## NbWZr2S8 (space group P3m1)
HSE06+D3(BJ) results
cell volume V: 230.9 Å³
number of formula units Z: 1
volume per atom: 19.24 Å³

## RuCuP (space group F-43m)
GGA-PBEsol results
unit cell volume (Z = 4): 158.6 Å³

## Li2CdGeTe4 (space group I-42m)
r²SCAN results
unit cell volume: 498.8 Å³
number of formula units Z: 2

## Na4CaPd (space group Cmcm)
r²SCAN results
conventional cell volume (24 atoms): 789.1 Å³

## SnGeSe2 (space group P4/mmm)
MACE-MPA-0 (machine-learned potential) results
conventional cell volume: 100.6 Å³
number of formula units Z: 1

## Cs3TaSe3Te (space group Cmc21)
PET-OMat-S (machine-learned potential) results
cell volume (Z = 4): 1435 Å³

## CrPtSe4 (space group P-3m1)
rev-vdW-DF2 results
volume of the unit cell (Z = 1): 123.0 Å³

## sodalite-type ZnO
PET-OMAD-S (machine-learned potential) results
unit cell volume (12 atoms): 174.0 Å³

## NbC (space group P63/mmc)
PET-MAD-S 1.6 (machine-learned potential) results
unit cell volume: 135.8 Å³
number of formula units Z: 6

## SrBeSbH (space group P3m1)
LDA results
unit cell volume: 71.05 Å³
number of atoms in the cell: 4

## Ti3Ir (space group Immm)
r²SCAN results
cell volume V (8 atoms): 124.8 Å³
volume per atom: 15.60 Å³

## Sn2GeSi5 (space group Cmm2)
LDA results
cell volume: 364.4 Å³
number of formula units Z: 2

## Pb2ZrTiO6 (space group P4/mmm)
GGA-PBEsol results
unit cell volume (10 atoms): 131.7 Å³
volume per atom: 13.17 Å³

## CoPt3Ni3 (space group Imm2)
HSE results
unit cell volume (Z = 2): 188.2 Å³

## HfSiO4 (space group Ima2)
MACE-MPA-0+D3(BJ) (machine-learned potential) results
conventional cell volume (Z = 4): 606.5 Å³

## Cs2GeSe3 (space group C2/m)
r²SCAN+rVV10 results
unit cell volume: 887.0 Å³
number of atoms in the cell: 24
volume per atom: 36.96 Å³

## LuSc3Ti2Co6 (space group Cm)
GGA-PBEsol results
volume of the unit cell: 342.3 Å³
number of atoms in the cell: 24

## CsMgAgS2 (space group Cmme)
r²SCAN-L results
cell volume V (Z = 4): 547.0 Å³

## cubic Pb2ScTaO6 (space group Fm-3m)
HSE results
cell volume V: 536.0 Å³
number of formula units Z: 4
volume per atom: 13.40 Å³

## willemite-II Si3N4 (space group I-43d)
r²SCAN results
volume of the unit cell (28 atoms): 267.4 Å³
volume per atom: 9.552 Å³

## MoSi (space group Cmcm)
PET-OMat-S (machine-learned potential) results
volume of the conventional unit cell: 114.0 Å³
number of atoms in the cell: 8

## MoSi2-type AlAu2
GGA-PBE results
unit cell volume (Z = 2): 100.9 Å³

## IrSbS (space group Pmn21)
PET-MAD-S 1.6+D3(BJ) (machine-learned potential) results
cell volume V (6 atoms): 115.2 Å³
volume per atom: 19.20 Å³

## BaBeB2O5 (space group C2)
r²SCAN+rVV10 results
unit-cell volume (18 atoms): 208.1 Å³